First-principles data

DFT (r2SCAN) run on intermetallic TaPd3Pt4 in I4/mmm, No. 139 finished: g(E_F) = 0.61 per eV per atom
DFT (r2SCAN) run on ordered Mg0.75Zn0.25Rh in R-3m, No. 166 finished: modulus of elasticity in shear = 69.6 GPa, Young's modulus of elasticity = 179 GPa, Poisson's ratio (μ) = 0.29, calculated density = 7.97 g/cm³, bulk modulus (K) = 142 GPa, universal elastic anisotropy (A_U) = 0.37
DFT (r2SCAN) run on intermetallic Sr3Ag3In8 in Immm, No. 71 finished: abs. cross section per particle volume (small sphere in water, 400–700 nm) = 13 μm²/μm³, abs. cross section per particle volume (small sphere in water, 700–1350 nm) = 4.1 μm²/μm³
DFT (PBEsol) run on Sc3B3N (0001) in P-3m1, No. 164 finished: surface formation energy = 1.17 J/m²
HSE06+D3 run on ordered ZrNBr0.25Cl0.25I0.5 in Ama2, No. 40 finished: calculated density = 4.710 g/cm³, mean NN distance = 2.361 angstrom, lattice parameter a = 7.277 angstrom, lattice parameter b = 8.171 angstrom, unit-cell parameter c = 18.74 angstrom
r2SCAN+rVV10 run on Ba2LaTe3 in P-3m1 finished: worst-axis ρ_0λ = 129 ×10⁻¹⁶ Ω m²
hybrid DFT (HSE06) run on Be3Hg2Se3Te2 in Cm, No. 8, under uniaxial strain of -2% in the [010] direction finished: lattice parameter a = 13.42 angstrom, lattice parameter b = 3.916 angstrom, unit-cell parameter c = 10.01 angstrom, calculated density = 6.574 g/cm³, mean NN distance = 2.365 angstrom, shortest bond length from Be to its first coordination sphere = 2.212 angstrom
DFT (r2SCAN) run on intermetallic RuZn5 in Immm, No. 71 finished: colour parameter L* = 71, colour parameter a* = 2, colour coordinate b* = -5, C* value in CIELAB color space = 5
r2SCAN+rVV10 run on BaLaAlS4 in P21/m finished: conduction-band effective mass at 17° from the c axis = 0.54 m_0, electron effective mass along b = 0.74 m_0, electron effective mass at 17° from the normal to the bc plane = 1.0 m_0
rVV10 run on WHfSe2Te2 in P-6m2, No. 187 finished: formation energy from the elements = -0.40 eV per atom
PBEsol+DMFT run on intermetallic NbMoAl6 in P4/mmm, No. 123, under uniaxial strain of -4.5% in the [001] direction finished: largest long-lived d-shell local moment in the paramagnetic state = 0.510 Bohr magnetons, max. instantaneous d moment = 1.756 Bohr magnetons, mass enhancement factor = 1.541
OFR2 run on ScTi2VO6 (scandium titanium vanadium oxide) in R3, No. 146, Vac_Ti^× defect (site 1 of 2), cell size N_atoms = 40 finished: density of states within about 0.4 eV of the Fermi energy = 0.291 states/eV per atom, spin polarization around the Fermi energy = 39.39 %, M_tot per cell = 12 Bohr magnetons, largest atomic spin magnetic moment = 2.232 Bohr magnetons
DFT (r2SCAN) run on Ra2AmSbO6 in R-3m finished: hole effective mass m_h* in the (001) plane = 2.6 m_0, hole mass parallel to the c-axis = 3.2 m_0
r2SCAN with HSE06 band edges run on Nb/CdTe(001) Schottky contact (remark: this method failed a lab check: a barrier's change between two contacts on one III–V crystal; this method failed a lab check: a barrier's change between two nitrides or other such compounds on Si or Ge) finished: n-type Schottky barrier = 0.45 eV, p-type Schottky barrier = 0.79 eV
r2SCAN0 run on Al7Y8SbO24 in P-1, No. 2 finished: calculated band gap = 4.68 eV
r2SCAN with HSE06 band edges run on BaP10 (barium phosphide) in Cmc21, No. 36, Ge_P defect, on the 4a site, fractional coordinates 0, 0.41, 0.22 finished: zero-phonon transition energy for electron capture by the q = 0 defect = 1.11 eV, relaxation energy E_rel (electron capture, initial charge 0) = 0.34 eV, average phonon energy for electron capture in charge state 0 = 24 meV, S (Huang–Rhys, lower bound) for e⁻ capture at q = 0 = 14.2, classical CC-diagram barrier to nonradiative electron trapping by a defect of charge 0 = 0.44 eV, luminescence peak if a centre of charge 0 captures an electron radiatively = 0.77 eV
hybrid DFT (HSE06) run on ordered Ga0.75Al0.25As0.375Sb0.625 in Pm, No. 6, Sb_Al^× defect (next to 3 As and 1 Sb), cell size N_atoms = 32 finished: calculated electronic gap between occupied and empty levels = 0.140 eV
optPBE-vdW run on ScAgSe2 in P212121, (001) surface, 13.1 Å film finished: valence band maximum below the vacuum level = 6.08 eV
DFT (r2SCAN) run on LiSr3TaO6 (lithium strontium tantalum oxide) in R-3c, No. 167 finished: modulus of elasticity in shear = 53.1 GPa, Young's modulus of elasticity = 136 GPa, Poisson's ratio (μ) = 0.28, calculated density = 5.85 g/cm³, bulk modulus (K) = 102 GPa, universal elastic anisotropy (A_U) = 0.24
DFT (r2SCAN) run on LaNi3AuGa in P2/m finished: C44 = 41.2 GPa, C55 = 46.9 GPa, C66 = 68.5 GPa, C15 = 8.6 GPa, C25 = -1.5 GPa, C35 = -11.5 GPa
DFT (r2SCAN) run on CeCm4O10 in I4/mmm, No. 139 finished: mean Bader charge on cerium atoms = 2.40 e, Bader partial charge averaged over Cm sites = 2.34 e, mean Bader charge on oxygen atoms = -1.18 e
DFT (r2SCAN) run on intermetallic HfTi2Al in Cmcm, No. 63 finished: average imaginary part of the interband relative permittivity (800–2500 nm) = 46
r2SCAN+U run on NiB2S4O16 in C2/c, No. 15 finished: vibrational Helmholtz free energy at 50 K = 109 meV per atom, vibrational Helmholtz free energy at 100 K = 107 meV per atom, vibrational Helmholtz free energy at 200 K = 101 meV per atom, vibrational Helmholtz free energy at 298 K = 89 meV per atom, vibrational Helmholtz free energy at 600 K = 23 meV per atom, vibrational Helmholtz free energy at 1000 K = -111 meV per atom
PET-MAD-S 1.6 (machine-learned potential) run on ZnCd4SSe4 in Imm2 finished: volume = 26.8 Å3/atom